Simulation summary

## tetragonal Ir2MgSc3 (P4/mmm), 193Ir Mössbauer spectrum
r2SCAN results
Ir isomer shift relative to Ir metal: 1.46 mm/s

## L12 Pb3La (Pm-3m)
r2SCAN results
volume-normalized absorption cross section of a small nanosphere in water (400–700 nm): 14 μm²/μm³
volume-normalized absorption cross section of a small nanosphere in water (700–1350 nm): 3.1 μm²/μm³